{"compound": "Hg4TeSe3", "space_group": "Pmn21", "method": "r2SCAN+rVV10", "unit cell volume (16 atoms) [Å³]": 486.1}
{"compound": "ClIrS", "space_group": "P3m1", "method": "r2SCAN+D3(BJ)", "unit cell volume [Å³]": 58.31, "number of atoms in the cell": 3}
{"compound": "O₄PbSr₂", "space_group": "Pbam", "method": "GGA-PBEsol", "cell volume V (Z = 2) [Å³]": 216.6}
{"compound": "Ni2AgCu6Sn3", "space_group": "Imm2", "method": "GGA-PBEsol", "unit-cell volume [Å³]": 334.6, "number of formula units Z": 2, "volume per atom [Å³]": 13.94}
{"compound": "Ge₃W₅", "space_group": "I4/mcm", "method": "MACE-MPA-0 (machine-learned potential)", "conventional cell volume [Å³]": 477.3, "number of formula units Z": 4}
{"compound": "Ag", "space_group": "Fm-3m", "method": "PET-OMat-S (machine-learned potential)", "cell volume [Å³]": 71.45, "number of atoms in the cell": 4}
{"compound": "W2O2Cl3F", "space_group": "Cm", "method": "r2SCAN+rVV10", "cell volume V (16 atoms) [Å³]": 291.7, "volume per atom [Å³]": 18.23}
{"compound": "hexagonal GaN", "method": "GGA-PBE", "unit cell volume (Z = 2) [Å³]": 47.00}
{"compound": "NaLu2NbO6", "space_group": "R3", "method": "HSE", "unit cell volume (hexagonal axes) [Å³]": 397.5, "number of atoms in the cell": 30}
{"compound": "In2CO", "space_group": "P3m1", "method": "DFT-LDA", "volume of the unit cell (4 atoms) [Å³]": 63.68}
{"compound": "Fe₂MgO₃", "space_group": "C2/m", "method": "N12", "remark": "not the ground state", "unit cell volume (Z = 2) [Å³]": 110.4, "volume per atom [Å³]": 9.201}
{"compound": "HfPdSi", "space_group": "P-6m2", "method": "vdW-DF3-opt1", "unit-cell volume (Z = 1) [Å³]": 48.17}
{"compound": "AgAsSe₂", "space_group": "R-3m", "method": "r2SCAN+rVV10", "unit-cell volume (hexagonal axes, Z = 3) [Å³]": 253.1}
{"compound": "AsCu₈Ge₂", "space_group": "Immm", "method": "r²SCAN", "conventional cell volume [Å³]": 289.7, "number of formula units Z": 2}
{"compound": "Au₂Se", "space_group": "P-3m1", "method": "HSE03", "unit-cell volume [Å³]": 60.62, "number of atoms in the cell": 3}
{"compound": "MnFeAu4Ga2", "space_group": "P4/mmm", "method": "r²SCAN", "unit cell volume (Z = 1) [Å³]": 129.1}